Computed values

When PdOsHf2P2 in P-4m2, No. 115 is calculated with DFT (LDA), the volume of the conventional unit cell (6 atoms) is 103.2 Å³.

We ran PET-OMat-S (machine-learned potential) on InTi3 in Pmmn, No. 59 and found that its cell volume is 145.6 Å³ and its number of formula units Z is 2.

When LiCuO2 in R-3m is calculated with r2SCAN+U+rVV10, the unit cell volume (hexagonal axes) is 101.5 Å³ and the number of atoms in the cell is 12.

When Pd2ZrSi2 in I4/mmm is calculated with DFT-PBEsol, the unit cell volume (Z = 2) is 155.6 Å³.

We ran DFT-r2SCAN on InBe31BiTe31 in R3m, No. 160 and found that its volume of the conventional unit cell (hexagonal axes) is 4443 Å³ and its number of formula units Z is 3.

We ran r2SCAN+U on Sc4Ni5Mg10O21 in C2/m, No. 12 and found that its volume of the unit cell (Z = 2) is 801.6 Å³.

When CsPdPO4 in I4/mcm is calculated with r2SCAN+rVV10, the cell volume V is 583.5 Å³, the number of formula units Z is 4 and the volume per atom is 20.84 Å³.

When GdMn4Zn8 in I4/mmm is calculated with PBE+U, the volume of the conventional unit cell (Z = 2) is 409.8 Å³.

When ZrGe2O6 in C222, No. 21 is calculated with rigid-ion Morse (force field), the volume of the unit cell is 364.0 Å³, the number of atoms in the cell is 18 and the volume per atom is 20.22 Å³.

When Pt3Te2 in R32, No. 155 is calculated with DFT-r2SCAN, the volume of the unit cell (hexagonal axes) is 319.2 Å³ and the number of formula units Z is 3.

When ordered Sn2.5Ge0.5C2 in Cm, No. 8 is calculated with PET-OMAD-S (machine-learned potential), the unit-cell volume (20 atoms) is 357.5 Å³.

We ran MACE-MPA-0 (machine-learned potential) on Ti3NbCN3 in R3m and found that its unit cell volume (hexagonal axes, Z = 3) is 240.1 Å³.

When BaPbMn2O6 in P63/mmc is calculated with DFT-PBE, the cell volume V is 251.6 Å³ and the number of atoms in the cell is 20.

We ran PET-OMat-S (machine-learned potential) on In4NP2Sb in P3m1, No. 156 and found that its conventional cell volume (8 atoms) is 206.5 Å³.

When TcNiBa2O6 in R-3m, No. 166 is calculated with r2SCAN+U, the cell volume V (hexagonal axes, 60 atoms) is 810.0 Å³.

When double perovskite MoMnBa2O6 is calculated with r2SCAN+U, the unit cell volume (Z = 4) is 551.6 Å³.

When Be2Au in Fd-3m is calculated with DFT-r2SCAN, the conventional cell volume (24 atoms) is 262.5 Å³.

When ZnYPO in R-3m, No. 166 is calculated with DFT-r2SCAN, the unit cell volume (hexagonal axes, 24 atoms) is 393.8 Å³.

When AlGaCu in F-43m, No. 216 is calculated with rVV10, the conventional cell volume (Z = 4) is 198.6 Å³ and the volume per atom is 16.55 Å³.

When BaP2N4 in P6322, No. 182 is calculated with DFT-r2SCAN, the volume of the unit cell (14 atoms) is 184.8 Å³.

We ran DFT-r2SCAN on Na2Fe2F13 in P-1 and found that its volume of the conventional unit cell (17 atoms) is 223.4 Å³.

When Sr2GeO4 in Pna21, No. 33 is calculated with DFT-r2SCAN, the conventional cell volume (Z = 8) is 835.5 Å³.

We ran r2SCAN+rVV10 on Zn4CdCl10 in P42/n, No. 86 and found that its cell volume is 736.2 Å³, its number of formula units Z is 2 and its volume per atom is 24.54 Å³.

When Be2FeB2 in C2/m, No. 12 is calculated with DFT-r2SCAN, the cell volume is 81.70 Å³, the number of atoms in the cell is 10 and the volume per atom is 8.170 Å³.

When In3Al4AsBi6 in R3m, No. 160 is calculated with GAM, the unit cell volume (hexagonal axes, 42 atoms) is 1551 Å³.

When SnYF7 in P21/m, No. 11 is calculated with DFT-PBE, the volume of the unit cell is 281.3 Å³ and the number of formula units Z is 2.

When MgGa2 in I4/mmm is calculated with DFT-r2SCAN, the cell volume V (Z = 2) is 109.5 Å³.

When InAgFr2Cl6 in Fm-3m, No. 225 is calculated with HSEsol, the conventional cell volume is 1141 Å³ and the number of formula units Z is 4.

When AgCrS2O8 in C2/m, No. 12 is calculated with r2SCAN+U, the conventional cell volume (Z = 2) is 299.0 Å³.

We ran rev-vdW-DF2 on Pd2LaMgGe in I-4m2, No. 119 and found that its volume of the unit cell is 208.9 Å³ and its number of formula units Z is 2.

When BaSi2 in P4332, No. 212 is calculated with DFT (LDA), the unit cell volume is 291.2 Å³ and the number of atoms in the cell is 12.

We ran DFT-PBE on PdCo3 in R-3m and found that its cell volume (hexagonal axes, Z = 3) is 146.1 Å³ and its volume per atom is 12.17 Å³.